Calculations on tetragonal ZrPt₉Zn₂ (P4/mmm, No. 123) with r2SCAN yield an abs(CQ) for Zn of 0.729 MHz and a maximum zinc nuclear quadrupole resonance (NQR) frequency of 0.219 MHz.